zinc-blende GaN [F-43m]
functional: HSE06 with spin-orbit coupling where it matters, over all directions
CBM effective mass: 0.20 m0
measured: electron mass = 0.15 m_e (zincblende, band edge)

Bi$_{4}$SiTe$_{7}$ [P$\bar{3}$m1, #164]
functional: r²SCAN+rVV10
Bader volume averaged over Bi sites: 27.1 Å3
Bader volume averaged over Si sites: 19.4 Å3
Bader volume averaged over Te sites: 38.5 Å3

Tl2MgF4 [I4/mmm]
functional: r²SCAN
in-plane (ab) hole effective mass: 0.93 m0
hole effective mass along the c axis: 15 m0

C$_{10}$H$_{6}$O$_{4}$N$_{4}$ [Fmmm, #69]
functional: r²SCAN+rVV10
calculated VBM–CBM gap: 2.13 eV

LiCaAs [Pnma, #62], (001) slab
functional: r²SCAN+rVV10
surface energy σ: 1.00 J/m²

Zr$_{6}$Mn$_{2}$Au [Immm, #71]
functional: r²SCAN
calculated E$_{g}$ (with SOC): 0.00 eV

NaMgH$_{3}$ [Pnma, #62]
functional: r²SCAN
magnetic moment per atom: 0.00 μ_B/atom

YAuP$_{2}$ [P4/nmm, #129]
functional: r²SCAN
D(E$_{F}$) with spin-orbit interaction: 0.22 per eV per atom

Y3Pd2Au3 [P-62m]
functional: r²SCAN
ε″ (interband, 3 eV): 9.3
ε″ (interband, 5 eV): 6.5

ordered BaZr$_{0.75}$Ti$_{0.25}$O$_{3}$ [I4mm, #107], V$_{\mathrm{Zr}}$, Wyckoff position 2a (0, 0, 0.25)
functional: r²SCAN with HSE06 band edges
remark: By its imaginary polar vibration the perfect crystal would distort at 0 K, and these numbers are for the undistorted form
(0/4-) level relative to the valence band maximum: 1.30 eV
(0/4-) level's depth below the conduction band minimum: 2.85 eV

KAsO$_{3}$ [P$\bar{1}$, #2]
functional: r²SCAN
E$_{g}$ (r2SCAN, no SOC): 4.17 eV

paraelectric LiNbO$_{3}$, (02$\bar{2}$1) slab
functional: r²SCAN
remark: perhaps lowered by a distortion
surface energy σ: 1.02 J/m²